Computed values

Formula & Space group & Theory & Result \\
\hline
DyPSe4 & P-1 & r2SCAN+rVV10 & effective mass of electrons at an angle of 8° to [110] 0.52 m_0; effective mass of electrons at an angle of 17° to [1$\bar{1}$0] 0.63 m_0; electron effective mass in a direction tilted 18 degrees from the perpendicular to the ab plane 2.3 m_0 \\
Sr2NiMoO6 & P21/c & r2SCAN+U & effective mass of electrons along the crystallographic b axis 3.0 m_0; electron effective mass m* along a direction tilted 5° from the reciprocal axis a* 3.1 m_0; conduction-band effective mass at 5° from the c axis 3.3 m_0 \\
ordered Na$_{0.5}$Li$_{0.5}$GaSi$_2$O$_6$ & C2, no. 5 & DFT-r2SCAN & electron effective mass at 2° from the a axis 0.42 m_0; effective mass of electrons along the crystallographic b axis 0.45 m_0; electron effective mass in a direction tilted 2 degrees from the perpendicular to the ab plane 0.48 m_0 \\
W$_2$AgGdO$_8$ & C2/m, no. 12 & DFT-r2SCAN & electron effective mass m* along a direction tilted 6° from the reciprocal axis a* 1.1 m_0; effective mass of electrons along the crystallographic b axis 3.2 m_0; conduction-band effective mass at 6° from the c axis 4.5 m_0 \\
CsHgBr2 & I-42m & r2SCAN+rVV10 & m$_e$* (∥ ab) 0.55 m_0; effective mass of electrons along the crystallographic c axis 0.15 m_0 \\
ZrPbO$_3$ & Pnma, no. 62 & DFT-r2SCAN & effective mass of electrons along the crystallographic b axis 0.28 m_0; effective mass of electrons along the crystallographic c axis 0.51 m_0; electron effective mass along a 0.57 m_0 \\
C$_{14}$H$_{13}$N$_5$O$_5$ & P$\bar{1}$, no. 2 & r2SCAN+rVV10 & electron effective mass along a 5.3 m_0; effective mass of electrons at an angle of 22° to [1$\bar{1}$$\bar{1}$] 30 m_0 \\
GaYBa$_2$O$_5$ & P2$_1$/c, no. 14 & DFT-r2SCAN & electron effective mass at 7° from the a axis 0.40 m_0; effective mass of electrons along the crystallographic b axis 0.60 m_0; electron effective mass in a direction tilted 7 degrees from the perpendicular to the ab plane 0.65 m_0 \\